{"formula": "monoclinic Th5N4H8", "sg": "C2/c, no. 15", "xc": "r2SCAN meta-GGA", "V/N [Å³ per atom]": 13.4}
{"formula": "ThCr2Si2-type Co2SrP2 (101)", "sg": "I4/mmm, no. 139", "case": "outermost layer half a plane of Sr, subsurface Co", "xc": "r2SCAN meta-GGA", "tensile surface stress τ averaged over in-plane directions [N/m]": 0.2}